{"compound": "Cs2S2Sn", "space_group": "P21/c", "method": "r²SCAN+rVV10", "EFG tensor eigenvalue Vzz for Sn [×10²¹ V/m²]": -18.6, "asymmetry parameter of the electric field gradient at Sn": 0.58}
{"compound": "Br6CsTlU", "space_group": "P-31c", "method": "r²SCAN+U", "E_hull [meV per atom]": 40, "crystallographic density Dx [g/cm³]": 4.21}
{"compound": "2H-MoS2", "space_group": "P63/mmc", "system": "Cu on Mo's site, in the growth that favours it most", "method": "r²SCAN+rVV10 with HSE06 band edges", "defect formation energy at the valence band maximum (q = +1) [eV]": 3.73, "defect formation energy at the valence band maximum (q = 0) [eV]": 3.71, "defect formation energy at the valence band maximum (q = -1) [eV]": 4.26, "defect formation energy at the valence band maximum (q = -2) [eV]": 5.30, "defect formation energy at the valence band maximum (q = -3) [eV]": 6.91, "defect formation energy at the valence band maximum (q = -4) [eV]": 9.11}
{"compound": "Ce2GaRh2", "space_group": "P-1", "method": "r2SCAN meta-GGA", "DOS at the Fermi level [per eV per atom]": 1.05}
{"compound": "Cu2ZnGeS2.5Se1.5", "space_group": "I-42m", "system": "random alloy", "method": "HSE06 hybrid DFT", "theoretical Eg bowing factor [eV]": 0.14}
{"compound": "Cu2O7Sr4", "space_group": "P21/c", "system": "H interstitial (H_i), equilibrated with the crystal's decomposition phases", "method": "r²SCAN with HSE06 band edges", "defect formation energy at the valence band maximum (q = +1) [eV]": -0.52, "defect formation energy at the valence band maximum (q = 0) [eV]": 0.99, "defect formation energy at the valence band maximum (q = -1) [eV]": 3.85}
{"compound": "CaAlSiN3", "space_group": "P21", "method": "r²SCAN shifted to the HSE06 gap", "long-wavelength limit of the optical refractive index n∞": 2.03, "high-frequency dielectric constant": 4.13, "real part of the complex refractive index at 589 nm": 2.07, "long-wavelength refractive-index anisotropy": 0.032, "refractive-index anisotropy at 589 nm": 0.036, "νd": 37}
{"compound": "Mn2C", "space_group": "Pnnm", "system": "spins parallel", "method": "HSE06 hybrid DFT", "theoretical energy gap [eV]": 0.00}
{"compound": "CsTiBr3", "space_group": "C2/m", "method": "r²SCAN+U+rVV10", "C46 [GPa]": 0.0}
{"compound": "Chevrel-phase Mo6Se8Sn", "system": "neutral Se vacancy defect (Vac_Se) (3-fold site), 30-atom simulation cell", "method": "DFT (PBEsol)", "density of states N(E) averaged over approximately EF ± 0.4 eV [states/eV per atom]": 0.518}
{"compound": "Ta2CrRh", "space_group": "P4/mmm", "method": "r2SCAN meta-GGA", "absolute value of eQV_zz/h at the chromium nucleus [MHz]": 9.19, "highest pure quadrupole resonance frequency of chromium [MHz]": 4.60, "EFG tensor eigenvalue Vzz for Rh [×10²¹ V/m²]": -7.48, "asymmetry parameter of the electric field gradient at Rh": 0.00}
{"compound": "As3CsMg2Zn2", "space_group": "Pmmm", "method": "SevenNet-l3i5 (machine-learned potential)", "remark": "without LO-TO splitting", "top zone-centre optical mode [cm-1]": 262}
{"compound": "CdMgSeTe", "space_group": "I212121", "system": "holes", "method": "HSE06 + SOC", "maximum PF/τ at 300 K with a Seebeck coefficient of at least 100 μV/K in magnitude [×10¹⁰ W/(m K² s)]": 7.1}
{"compound": "hafnium monosulfide (HfS)", "space_group": "I41md", "method": "HSE06 hybrid DFT", "lowest optical phonon frequency at Γ (imaginary shown as negative) [cm-1]": 128.1}
{"compound": "K3RbPd2O4", "space_group": "Cm", "method": "DFT (PBEsol)", "remark": "doubtful", "hole effective mass mh* harmonically averaged over directions [m_0]": 1.889}
{"compound": "C12H6Br4", "space_group": "C2/c", "method": "r²SCAN+rVV10", "C11 [GPa]": 21.5, "C12 [GPa]": 8.2, "C13 [GPa]": 8.2, "C22 [GPa]": 13.9, "C23 [GPa]": 3.3, "C33 [GPa]": 31.4}
{"compound": "C10H7F2N3O", "space_group": "P-1", "system": "at a pressure of 0.5 GPa", "method": "HSE03", "remark": "doubtful", "hole effective mass mh* harmonically averaged over directions [m_0]": 2.288}
{"compound": "MnTaV", "space_group": "Imma", "system": "neutral Mn vacancy defect (Va_Mn), 36-atom simulation cell", "method": "HSE06 hybrid DFT", "remark": "doubtful: the cells may be in different spin or electronic states, so their differences needn't come from the stated change", "density of states N(E) averaged over approximately EF ± 0.4 eV [states/eV per atom]": 0.516}
{"compound": "MnSn4Te5", "space_group": "I4", "system": "(100) surface, ending in Te over Sn, from the bulk band edges", "method": "r²SCAN+rVV10", "surface electron affinity (EA) [eV]": 3.94}
{"compound": "BaTe2F10", "space_group": "C2/c", "system": "(20-1) surface, ending in 2 F over F, from the bulk band edges", "method": "r²SCAN+rVV10", "valence band maximum below the vacuum level [eV]": 8.30}
{"compound": "Zr2Ni2Ga", "space_group": "Immm", "method": "r2SCAN meta-GGA", "closest Ni–Ni contact distance [Å]": 2.37, "shortest Ni–Ga bond length [Å]": 2.42, "shortest Zr–Ni bond length [Å]": 2.71}
{"compound": "C15 YFe2", "space_group": "Fd-3m", "method": "r2SCAN meta-GGA", "Y-4d N(EF) per eV per Y atom": 0.76, "Fe-3d N(EF) per eV per Fe atom": 0.94}
{"compound": "AgIn4Mg3", "space_group": "C2/m", "method": "r2SCAN meta-GGA", "Drude plasma frequency [eV]": 6.95, "square root of the mean-square Fermi velocity [×10⁵ m/s]": 10.5, "ρ0λ product [×10⁻¹⁶ Ω m²]": 11.5, "smallest principal plasma frequency [eV]": 6.38, "ħω_p (max) [eV]": 7.59, "figure of merit ρλ along the optimal transport axis [×10⁻¹⁶ Ω m²]": 10.2}
{"compound": "Ga2GeMgN4", "space_group": "Pnma", "method": "r2SCAN meta-GGA", "crystallographic density Dx [g/cm³]": 5.19, "energy relative to competing phases [meV per atom]": 32, "crystal binding energy relative to isolated atoms [eV/atom]": 4.46}